Simulation summary

According to DFT-PBEsol, Hf4S7Se (R3m) has a cell volume (hexagonal axes, 36 atoms) of 810.9 Å³.